{"compound": "BaAgAuGeSe4", "space_group": "C2", "system": "at 300 K", "method": "r²SCAN+rVV10", "median speed (heat carriers along the worst direction) [km/s]": 0.82, "median lifetime (heat carriers along the worst direction) [ps]": 6.2}